First-principles data

When HfAg2 in P4/nmm (external pressure of 5 GPa) is calculated with PET-OMat-S (machine-learned potential), the volume per atom is 18.4 Å³ per atom.

We ran DFT-r2SCAN on TiTaMo in P3m1 and found that its PDOS(EF) of titanium 3d orbitals per eV per atom of Ti is 1.15, its PDOS(EF) of tantalum 5d orbitals per eV per atom of Ta is 0.87 and its PDOS(EF) of molybdenum 4d orbitals per eV per atom of Mo is 0.48.